Calculated properties

With r2SCAN meta-GGA, we obtain for SnMnAg$_2$S$_4$ (I$\bar{4}$) a unit cell volume of 377.6 Å³, a number of atoms in the cell of 16 and a volume per atom of 23.60 Å³.
Calculations on Zr4BN (Imma) with r2SCAN meta-GGA yield a volume of the unit cell (24 atoms) of 423.1 Å³.